Within r2SCAN+SOC, YCu (space group Cmcm) is found to have a unit cell volume (8 atoms) of 172.2 Å³ and a volume per atom of 21.52 Å³.

Within r2SCAN+rVV10, (H3O)UO2(PO4)·3H2O (space group P2_1) is found to have a conventional cell volume of 417.1 Å³, a number of atoms in the cell of 42 and a volume per atom of 9.930 Å³.

Within r²SCAN, Rb5Te2Br (space group R3m) is found to have a conventional cell volume (hexagonal axes, 24 atoms) of 1177 Å³.

Within DFT-LDA, wurtzite cadmium sulfide is found to have a volume of the unit cell (Z = 2) of 95.07 Å³ and a volume per atom of 23.77 Å³.

Within GGA-PBE, ordered HgS0.5Te0.5 (space group P3m1) is found to have a unit cell volume (4 atoms) of 129.2 Å³ and a volume per atom of 32.30 Å³.

Within MACE-MPA-0 (machine-learned potential), Cd4S3Se (space group P3m1) is found to have a unit cell volume of 435.9 Å³ and a number of formula units Z of 2.

HfFeBC (space group P4/nmm) was studied in GGA-PBEsol (remark: not the ground state), where its unit cell volume (8 atoms) equals 82.40 Å³.

Within GGA-PBEsol, La2NiO4 (space group Fmmm) is found to have a unit cell volume of 388.1 Å³, a number of atoms in the cell of 28 and a volume per atom of 13.86 Å³.